According to r2SCAN+rVV10, ZnAl₂S₄ (zinc aluminum sulfide) in Fd-3m has a cell volume V (56 atoms) of 996.2 Å³ and a volume per atom of 17.79 Å³. At the DFT-PBEsol level, O₅SnW in Pmn2₁ shows a unit cell volume (Z = 2) of 197.1 Å³. According to DFT-PBEsol, CsO₈S₂Sc in P-3m1 has a unit cell volume of 204.3 Å³ and a number of formula units Z of 1. At the DFT-r2SCAN level, AlGaN₂ in P4/mmm shows a conventional cell volume of 35.37 Å³ and a number of formula units Z of 1.